Cd5S3Te2 [I-4m2] was studied in LDA, where its volume of the unit cell (20 atoms) equals 552.4 Å³. Ti3Al [P6_3/mmc] was studied in GGA-PBEsol, where its unit cell volume equals 129.1 Å³ and its number of formula units Z equals 2. Within GGA-PBEsol, NaBC [P6_3/mmc] is found to have a unit cell volume of 56.77 Å³ and a number of atoms in the cell of 6. B2 AuZn [Pm-3m] was studied in GGA-PBE, where its unit-cell volume (2 atoms) equals 32.20 Å³ and its volume per atom equals 16.10 Å³. Within GGA-PBEsol, Nd2MnReGa2 [P-4m2] is found to have a cell volume of 123.9 Å³ and a number of atoms in the cell of 6. Within r²SCAN, Ga2B3NAs4 [R3m] is found to have a conventional cell volume (hexagonal axes, Z = 3) of 470.2 Å³. Within EAM (force field), Fe2Pt2Pd5 [C2/m] is found to have a unit-cell volume of 250.3 Å³, a number of atoms in the cell of 18 and a volume per atom of 13.90 Å³. Within SCAN, MoNb5N6 [Cmmm] is found to have a conventional cell volume (Z = 2) of 260.0 Å³ and a volume per atom of 10.83 Å³. HfIrSb [Pnma] was studied in rev-vdW-DF2, where its unit cell volume equals 236.3 Å³ and its number of atoms in the cell equals 12. Within r²SCAN+rVV10, Tl2BaTiS4 [Pmn2_1] is found to have a volume of the conventional unit cell (Z = 2) of 489.9 Å³. K2RuH6 [P-3m1] was studied in r²SCAN, where its unit cell volume (9 atoms) equals 107.8 Å³ and its volume per atom equals 11.97 Å³. Within r²SCAN+D3(BJ)-ATM+SOC, Pt8Pd [I4/mmm] is found to have a cell volume of 272.9 Å³, a number of atoms in the cell of 18 and a volume per atom of 15.16 Å³. Within PW91, CoNi2Si6 [Immm] is found to have a unit-cell volume of 236.7 Å³ and a number of atoms in the cell of 18. Within GGA-PBE, Cu3Al4 [C2/m] is found to have a unit cell volume of 212.9 Å³ and a number of atoms in the cell of 14. BaSnO2Se [P4/mmm] was studied in GGA-PBEsol, where its conventional cell volume equals 95.57 Å³ and its number of atoms in the cell equals 5. Within rVV10, AsP [P2_1/m] is found to have a volume of the conventional unit cell (Z = 2) of 94.94 Å³. Cu2BeSiS4 [I-4] was studied in r²SCAN+rVV10, where its unit cell volume (16 atoms) equals 262.4 Å³. Within r²SCAN, YScAu2Si2 [P3m1] is found to have a cell volume (Z = 1) of 114.2 Å³ and a volume per atom of 19.03 Å³. Within r²SCAN, anticotunnite Li2O is found to have a cell volume (Z = 4) of 90.72 Å³. Within r²SCAN+rVV10, KVAs [P4/nmm] is found to have a unit-cell volume (Z = 2) of 147.2 Å³. GdAu2Si2 [I4/mmm] was studied in r²SCAN, where its unit cell volume (Z = 2) equals 185.4 Å³ and its volume per atom equals 18.54 Å³. Ba8PtTe5 [R-3m] was studied in r²SCAN+rVV10, where its volume of the conventional unit cell (hexagonal axes, Z = 3) equals 1931 Å³. Within LDA, hcp Cu is found to have a volume of the conventional unit cell (2 atoms) of 21.67 Å³. PbSiC2 [P3m1] was studied in PW91, where its unit cell volume (4 atoms) equals 58.66 Å³. Within SevenNet-0 (machine-learned potential), Li2BaMgP2O8 [P-3] is found to have a volume of the unit cell of 162.2 Å³ and a number of formula units Z of 1. Within PET-MAD-S 1.6 (machine-learned potential), BaCaSiS4 [P2_1/m] is found to have a unit cell volume of 349.1 Å³ and a number of formula units Z of 2. Within PET-MAD-S 1.6 (machine-learned potential), Pd10InHgSe2 [I4/mmm] is found to have a conventional cell volume (Z = 2) of 464.1 Å³. Within HSE, InGaV2O6 [C2/m] is found to have a unit cell volume of 908.0 Å³ and a number of formula units Z of 8. NaSnN [P6_3mc] was studied in GGA-PBEsol, where its unit cell volume (6 atoms) equals 103.9 Å³. AlBP2 [Pmn21] was studied in LDA, where its cell volume equals 121.8 Å³ and its number of formula units Z equals 2. Ca3Mg7In4 [C2/m] was studied in r²SCAN, where its conventional cell volume equals 728.3 Å³ and its number of formula units Z equals 2. CSi7 [P3m1] was studied in r²SCAN, where its unit cell volume equals 140.8 Å³, its number of atoms in the cell equals 8 and its volume per atom equals 17.60 Å³.